Calculated properties

We ran r²SCAN+rVV10 on GeAs2Se4 (R-3m) and found that its VB1–VB2 splitting is 0.27 eV.
We ran r²SCAN+rVV10 on C12H22F3OP (Cc) and found that its VB1–VB2 splitting is 0.00 eV.
When BaHgSnS4 (Ama2) is calculated with r²SCAN+rVV10, the VB1–VB2 splitting is 0.00 eV.
When CaAl2O(BO3)2 (R32) is calculated with r2SCAN meta-GGA, the VB1–VB2 splitting is 0.00 eV.